First-principles data

At the r2SCAN level, indium gallium arsenide (In2GaAs3) (P3m1, No. 156) shows a unit cell volume of 159.6 Å³, a number of formula units Z of 1 and a volume per atom of 26.59 Å³. At the HSE06 level, cubic SrSnO3 (Pm-3m) shows a conventional cell volume (5 atoms) of 66.65 Å³ and a volume per atom of 13.33 Å³. According to PET-OMat-S (machine-learned potential), LaPd2Cd intermetallic (R-3m, No. 166) has a volume of the conventional unit cell (hexagonal axes) of 270.0 Å³ and a number of formula units Z of 3. According to PBEsol, titanium selenide (Ti2Se3) (R-3c, No. 167) has a unit cell volume (hexagonal axes, Z = 6) of 593.0 Å³. According to PBEsol, CoNi4Ru2Al4 intermetallic (P3m1, No. 156) has a unit-cell volume of 138.2 Å³ and a number of atoms in the cell of 11. According to MACE-MPA-0 (machine-learned potential), Y2O2Te (I4/mmm) has a volume of the conventional unit cell of 192.7 Å³ and a number of formula units Z of 2. According to PBEsol, strontium palladium germanide (SrPd2Ge2) (I4/mmm, No. 139) has a unit cell volume of 194.5 Å³ and a number of atoms in the cell of 10. At the r2SCAN level, La4Ir6O19 (I23) shows a conventional cell volume (58 atoms) of 744.7 Å³ and a volume per atom of 12.84 Å³. At the r2SCAN+D3(BJ) level, ordered Sn0.75Si0.25AsS (P1, No. 1) shows a unit cell volume of 315.2 Å³, a number of atoms in the cell of 12 and a volume per atom of 26.27 Å³. At the SevenNet-l3i5 (machine-learned potential) level, sodium ruthenium bromide (Na2RuBr6) (Fm-3m, No. 225) shows a unit cell volume (36 atoms) of 1078 Å³. At the PBE0 level, Mn2TaAs2F3 (C2) shows a volume of the conventional unit cell of 301.3 Å³ and a number of atoms in the cell of 16. According to PBEsol, GaIn2P2Sb (P3m1, No. 156) has a cell volume of 317.5 Å³, a number of formula units Z of 2 and a volume per atom of 26.46 Å³. According to PBEsol, iron aluminum germanide (Fe6AlGe) (P4/mmm, No. 123) has a conventional cell volume of 92.91 Å³ and a number of formula units Z of 1. At the PET-OMAD-S+D3(BJ) (machine-learned potential) level, HfZr3O8 (Pmm2) shows a volume of the unit cell (12 atoms) of 129.7 Å³ and a volume per atom of 10.81 Å³. According to PBE, tantalum molybdenum gallium carbide (Ta3Mo2Ga3C) (P6_3/mcm, No. 193) has a unit cell volume of 267.3 Å³ and a number of atoms in the cell of 18. According to rev-vdW-DF2, aluminum thiophosphate (AlPS4) (I222, No. 23) has a unit cell volume (Z = 2) of 289.1 Å³. At the PBEsol level, indium gallium aluminum antimonide (InGa2Al3Sb6) (P3m1, No. 156) shows a volume of the conventional unit cell (Z = 1) of 357.9 Å³. At the r2SCAN level, lithium tantalum oxide (Li7TaO6) (P1, No. 1) shows a volume of the conventional unit cell of 124.9 Å³, a number of atoms in the cell of 14 and a volume per atom of 8.920 Å³. At the PET-OMAD-S (machine-learned potential) level, indium gallium phosphide (InGa2P3) (P3m1, No. 156) shows a unit-cell volume (Z = 1) of 131.1 Å³. According to PBE, ytterbium phosphide (YbP) (Fm-3m, No. 225) has a unit cell volume of 177.0 Å³, a number of atoms in the cell of 8 and a volume per atom of 22.13 Å³. According to PW91, AlInAsSb (P3m1, No. 156) has a volume of the conventional unit cell of 120.6 Å³ and a number of formula units Z of 1. According to LDA, PdAl2 (P-62m) has a conventional cell volume (9 atoms) of 131.5 Å³. At the optB86b-vdW level, lead silicide (Pb3Si) (R3m, No. 160) shows a cell volume (hexagonal axes, 12 atoms) of 432.6 Å³. At the PBE level, scandium rhenium carbide (Sc3ReC4) (Immm, No. 71) shows a unit cell volume of 187.2 Å³ and a number of formula units Z of 2.